orthorhombic Zr3CN2 (Immm); r²SCAN; unscreened plasma frequency 6.71 eV; root mean square (RMS) electron velocity on the Fermi surface 8.66 ×10⁵ m/s; ρ0 × λ 9.97 ×10⁻¹⁶ Ω m²; min. plasma freq. 5.86 eV; maximum plasma frequency 7.41 eV; ρλ along the most favorable axis 8.60 ×10⁻¹⁶ Ω m²
orthorhombic Zn6YSr5 (Cmmm); r²SCAN; unscreened plasma frequency 3.54 eV; root mean square (RMS) electron velocity on the Fermi surface 4.44 ×10⁵ m/s; ρ0 × λ 19.1 ×10⁻¹⁶ Ω m²; min. plasma freq. 2.98 eV; maximum plasma frequency 3.83 eV; ρλ along the most favorable axis 16.3 ×10⁻¹⁶ Ω m²
La2Cu3Al (P63/mmc); r²SCAN; unscreened plasma frequency 3.57 eV; root mean square (RMS) electron velocity on the Fermi surface 4.78 ×10⁵ m/s; ρ0 × λ 18.9 ×10⁻¹⁶ Ω m²; min. plasma freq. 3.37 eV; maximum plasma frequency 3.67 eV; ρλ along the most favorable axis 17.9 ×10⁻¹⁶ Ω m²
tetragonal BiGa5Ag (P4/mmm); r²SCAN; unscreened plasma frequency 7.94 eV; root mean square (RMS) electron velocity on the Fermi surface 11.7 ×10⁵ m/s; ρ0 × λ 9.53 ×10⁻¹⁶ Ω m²; min. plasma freq. 7.78 eV; maximum plasma frequency 8.26 eV; ρλ along the most favorable axis 8.80 ×10⁻¹⁶ Ω m²
monoclinic In2Pd3Sb2 (P21/c); r²SCAN; unscreened plasma frequency 2.80 eV; root mean square (RMS) electron velocity on the Fermi surface 4.60 ×10⁵ m/s; ρ0 × λ 31.1 ×10⁻¹⁶ Ω m²; min. plasma freq. 2.46 eV; maximum plasma frequency 3.01 eV; ρλ along the most favorable axis 28.1 ×10⁻¹⁶ Ω m²
tetragonal AlGaFe4Ti2 (P4/mmm); r²SCAN; unscreened plasma frequency 2.50 eV; root mean square (RMS) electron velocity on the Fermi surface 2.16 ×10⁵ m/s; ρ0 × λ 20.9 ×10⁻¹⁶ Ω m²; min. plasma freq. 1.51 eV; maximum plasma frequency 2.87 eV; ρλ along the most favorable axis 17.2 ×10⁻¹⁶ Ω m²
rhombohedral Zn12Ni5Y2 (R-3m); r²SCAN; unscreened plasma frequency 3.33 eV; root mean square (RMS) electron velocity on the Fermi surface 3.46 ×10⁵ m/s; ρ0 × λ 16.4 ×10⁻¹⁶ Ω m²; min. plasma freq. 3.05 eV; maximum plasma frequency 3.83 eV; ρλ along the most favorable axis 12.5 ×10⁻¹⁶ Ω m²
monoclinic CrMoLa2C3 (Cm); r²SCAN; unscreened plasma frequency 1.98 eV; root mean square (RMS) electron velocity on the Fermi surface 2.12 ×10⁵ m/s; ρ0 × λ 29.0 ×10⁻¹⁶ Ω m²; min. plasma freq. 1.50 eV; maximum plasma frequency 2.27 eV; ρλ along the most favorable axis 22.4 ×10⁻¹⁶ Ω m²
monoclinic Ti4AsSe5 (C2/m); r²SCAN; unscreened plasma frequency 2.36 eV; root mean square (RMS) electron velocity on the Fermi surface 2.78 ×10⁵ m/s; ρ0 × λ 26.4 ×10⁻¹⁶ Ω m²; min. plasma freq. 1.46 eV; maximum plasma frequency 3.11 eV; ρλ along the most favorable axis 16.4 ×10⁻¹⁶ Ω m²
Ca2IrB (R3m); r2SCAN+rVV10; unscreened plasma frequency 4.05 eV; root mean square (RMS) electron velocity on the Fermi surface 4.91 ×10⁵ m/s; ρ0 × λ 16.2 ×10⁻¹⁶ Ω m²; min. plasma freq. 2.47 eV; maximum plasma frequency 4.64 eV; ρλ along the most favorable axis 12.7 ×10⁻¹⁶ Ω m²
Sc2VC3 (Pbam); r²SCAN; unscreened plasma frequency 2.54 eV; root mean square (RMS) electron velocity on the Fermi surface 2.57 ×10⁵ m/s; ρ0 × λ 21.6 ×10⁻¹⁶ Ω m²; min. plasma freq. 2.03 eV; maximum plasma frequency 3.19 eV; ρλ along the most favorable axis 13.5 ×10⁻¹⁶ Ω m²
trigonal Ti2S3 (P-31c); r²SCAN; unscreened plasma frequency 2.47 eV; root mean square (RMS) electron velocity on the Fermi surface 2.62 ×10⁵ m/s; ρ0 × λ 22.5 ×10⁻¹⁶ Ω m²; min. plasma freq. 1.11 eV; maximum plasma frequency 2.92 eV; ρλ along the most favorable axis 16.3 ×10⁻¹⁶ Ω m²
tetragonal Al3Co4Ta (I4/mmm); r²SCAN; unscreened plasma frequency 3.36 eV; root mean square (RMS) electron velocity on the Fermi surface 4.64 ×10⁵ m/s; ρ0 × λ 21.1 ×10⁻¹⁶ Ω m²; min. plasma freq. 2.09 eV; maximum plasma frequency 3.84 eV; ρλ along the most favorable axis 16.6 ×10⁻¹⁶ Ω m²
tetragonal Pt3PdSr2As4 (P-4m2); r²SCAN; unscreened plasma frequency 3.81 eV; root mean square (RMS) electron velocity on the Fermi surface 4.32 ×10⁵ m/s; ρ0 × λ 18.3 ×10⁻¹⁶ Ω m²; min. plasma freq. 2.64 eV; maximum plasma frequency 4.28 eV; ρλ along the most favorable axis 14.1 ×10⁻¹⁶ Ω m²
orthorhombic PtSr3Ba (Pmn21); r2SCAN+rVV10; unscreened plasma frequency 1.69 eV; root mean square (RMS) electron velocity on the Fermi surface 3.07 ×10⁵ m/s; ρ0 × λ 56.5 ×10⁻¹⁶ Ω m²; min. plasma freq. 1.25 eV; maximum plasma frequency 2.04 eV; ρλ along the most favorable axis 39.7 ×10⁻¹⁶ Ω m²
orthorhombic RuHoB2 (Pnma); r²SCAN; unscreened plasma frequency 2.20 eV; root mean square (RMS) electron velocity on the Fermi surface 1.88 ×10⁵ m/s; ρ0 × λ 21.3 ×10⁻¹⁶ Ω m²; min. plasma freq. 2.13 eV; maximum plasma frequency 2.30 eV; ρλ along the most favorable axis 19.6 ×10⁻¹⁶ Ω m²
orthorhombic PtScCa (Pnma); r²SCAN; unscreened plasma frequency 2.28 eV; root mean square (RMS) electron velocity on the Fermi surface 2.31 ×10⁵ m/s; ρ0 × λ 23.9 ×10⁻¹⁶ Ω m²; min. plasma freq. 1.92 eV; maximum plasma frequency 2.46 eV; ρλ along the most favorable axis 21.3 ×10⁻¹⁶ Ω m²
monoclinic Mn8Zr3Si (Cm); r²SCAN; unscreened plasma frequency 1.27 eV; root mean square (RMS) electron velocity on the Fermi surface 1.31 ×10⁵ m/s; ρ0 × λ 46.5 ×10⁻¹⁶ Ω m²; min. plasma freq. 0.83 eV; maximum plasma frequency 1.79 eV; ρλ along the most favorable axis 28.1 ×10⁻¹⁶ Ω m²
orthorhombic Al2Ni2Ba3 (Pbcm); r²SCAN; unscreened plasma frequency 1.48 eV; root mean square (RMS) electron velocity on the Fermi surface 1.80 ×10⁵ m/s; ρ0 × λ 44.6 ×10⁻¹⁶ Ω m²; min. plasma freq. 1.35 eV; maximum plasma frequency 1.55 eV; ρλ along the most favorable axis 42.3 ×10⁻¹⁶ Ω m²
cubic Pt4MgLa (F-43m); r²SCAN; unscreened plasma frequency 4.41 eV; root mean square (RMS) electron velocity on the Fermi surface 5.90 ×10⁵ m/s; ρ0 × λ 15.4 ×10⁻¹⁶ Ω m²
rhombohedral AlV8Ta3 (R3m); r²SCAN; unscreened plasma frequency 2.62 eV; root mean square (RMS) electron velocity on the Fermi surface 1.91 ×10⁵ m/s; ρ0 × λ 14.8 ×10⁻¹⁶ Ω m²; min. plasma freq. 2.38 eV; maximum plasma frequency 2.73 eV; ρλ along the most favorable axis 13.6 ×10⁻¹⁶ Ω m²
orthorhombic MgBa (Imma); r²SCAN; unscreened plasma frequency 3.40 eV; root mean square (RMS) electron velocity on the Fermi surface 4.10 ×10⁵ m/s; ρ0 × λ 19.1 ×10⁻¹⁶ Ω m²; min. plasma freq. 3.06 eV; maximum plasma frequency 3.90 eV; ρλ along the most favorable axis 15.6 ×10⁻¹⁶ Ω m²
trigonal Zn2V4CN (P-3m1); r²SCAN; unscreened plasma frequency 2.05 eV; root mean square (RMS) electron velocity on the Fermi surface 2.15 ×10⁵ m/s; ρ0 × λ 26.9 ×10⁻¹⁶ Ω m²; min. plasma freq. 1.35 eV; maximum plasma frequency 2.32 eV; ρλ along the most favorable axis 20.9 ×10⁻¹⁶ Ω m²
orthorhombic InSrAs (Pnma); r2SCAN+rVV10; unscreened plasma frequency 1.41 eV; root mean square (RMS) electron velocity on the Fermi surface 3.99 ×10⁵ m/s; ρ0 × λ 109 ×10⁻¹⁶ Ω m²; min. plasma freq. 1.08 eV; maximum plasma frequency 1.77 eV; ρλ along the most favorable axis 80.1 ×10⁻¹⁶ Ω m²